Computed values

At the r2SCAN+rVV10 level, tetragonal SrCdAsF [P4/nmm, No. 129] shows a cell volume per atom of 20.8 Å³/atom.

According to r²SCAN, tetragonal Pd₄CuAg [P4/mmm, No. 123] has an intensity reflection coefficient at 450 nm of 57 %, an intensity reflection coefficient at 550 nm of 63 %, an intensity reflection coefficient at 633 nm of 66 % and an intensity reflection coefficient at 650 nm of 67 %.

According to r²SCAN, TiVAl6 [P4/mmm] has a number of electrons in occupied 3d states per Ti atom of 3.2, a normalized first moment of the occupied Ti 3d projected density of states about EF of -1.50 eV, a number of electrons in occupied 3d states per V atom of 4.2, a normalized first moment of the occupied V 3d projected density of states about EF of -1.45 eV, a number of electrons in occupied 3p states per Al atom of 2.2 and a normalized first moment of the occupied Al 3p projected density of states about EF of -3.79 eV.

According to r²SCAN, tetragonal Cs₂SeF₄Cl₂ [I4/m, No. 87] has a cell volume per atom of 29.0 Å³/atom.

At the HSE06+SOC level, AgCu2NbSe4 [P-42m] shows an intrinsic Seebeck coefficient at 900 K of 216 uV/K.

At the r2SCAN+U+rVV10 shifted to the HSE06 gap level, C4H12CoO9 [Cc] shows a principal refractive index at 589 nm (39° from a) of 1.58, a RI at 589 nm (along b) of 1.68 and a refractive index at 589 nm at 33° to the c axis of 1.71.

According to r2SCAN+rVV10, monoclinic Ba₂ScCl₇ [P2₁, No. 4] has a cell volume per atom of 27.5 Å³/atom.

According to r²SCAN, SrInAlF6 [P312] has an electron effective mass m* of 1.00 m_0.

At the r²SCAN level, hexagonal Hf₂PN [P6₃/mmc, No. 194] shows a mean imaginary part of the interband dielectric function from 800 to 2500 nm of 40.

At the r2SCAN+rVV10 level, monoclinic C₈H₄Cu₃IN₈ [C2/m, No. 12] shows an energy above the ground-state hull of 272 meV/atom, a cohesion energy of 5.00 eV per atom, a density of 3.22 g cm⁻³ and an E_form (SOC) of 0.135 eV per atom.

According to r2SCANh, Ni2O3 [R-3] has a maximum local moment m_max of 1.61 μB, a magnetization of 0.00 T and an energetic preference for ferromagnetism over the lowest-lying alternative ordering of -6 meV per magnetic atom.

According to HSE, rhombohedral Li₈MnO₆ [R3̄, No. 148] has a computed band gap Eg of 3.71 eV.

According to r2SCAN with HSE06 band edges, a Sm-on-Mg substitution in kotoite (trimagnesium diborate) (4f position, fractional coordinates 0, 0.5, 0.19) (remark: further charges may be stable) has a PL FWHM (300 K, hole capture, initial charge -1) of 1.10 eV.

According to r2SCAN+rVV10, hexagonal TlAgCd₂Te₃ [P6₃/mmc, No. 194] has a magnetic moment per atom of 0.00 Bohr magnetons per atom.

According to r²SCAN, orthorhombic CrNiP [Pnma, No. 62] has a minimum nickel–phosphorus bond distance d_min of 2.22 Å and a minimum chromium–phosphorus bond distance d_min of 2.43 Å.

At the r²SCAN level, hexagonal terbium diboride (TbB₂) [P6/mmm, No. 191] (remark: 4f levels left out) shows a computed band gap Eg of 0.00 eV.

According to r²SCAN, tetragonal NpPS₄ [I4₁/acd, No. 142] has a first moment of the normalized neptunium partial phonon density of states of 78 cm-1, a first moment of the normalized phosphorus partial phonon density of states of 414 cm-1 and a first moment of the normalized sulfur partial phonon density of states of 242 cm-1.

At the r2SCAN+rVV10 level, YbBr2 [Pbcn] shows a mean atoms-in-molecules (AIM) charge on Yb of 1.55 e and a mean atoms-in-molecules (AIM) charge on Br of -0.78 e.

At the HSE06+SOC level, hole transport in orthorhombic CuIrSiS₄ [Imma, No. 74] shows a thermoelectric power at 300 K and a carrier density of 1e+18 cm⁻³ of 670 uV/K, a thermoelectric power at 300 K and a carrier density of 1e+19 cm⁻³ of 473 uV/K, a thermoelectric power at 300 K and a carrier density of 1e+20 cm⁻³ of 283 uV/K and a thermoelectric power at 300 K and a carrier density of 1e+21 cm⁻³ of 117 uV/K.

According to GGA-PBEsol, the (0 0 1) surface of orthorhombic Ag₃Cd₃In [Ama2, No. 40] (a different cut) has a surface energy γ of 0.78 J/m².

At the linear response in r2SCAN level, ScMoC2 [P63/mmc] (spin-orbit: if heavy) shows an electron-phonon coupling parameter λel-ph of 2.71.

According to MS-PBEl, tetragonal Ta₂Co [I4/mcm, No. 140] has a density of states within about 0.2 eV of the Fermi energy of 0.858 states/eV per atom.

According to GGA-PBEsol, Sr2CaMg3 [P4/mmm] has a min. optical phonon freq. at Γ (imag. as negative) of 68.62 cm-1, a ρph(300 K) in the ab plane of 19.27 μΩ-cm, a phonon-limited electrical resistivity ρc at 300 K of 21.69 μΩ-cm, a λe-ph of 0.305 and an electron mean free path λ (300 K) of 8.200 nm.

According to GGA-PBEsol, orthorhombic Cu₂POF₅ [Imm2, No. 44] (remark: without LO-TO splitting) has a highest-frequency Γ mode without LO–TO splitting of 890 cm-1.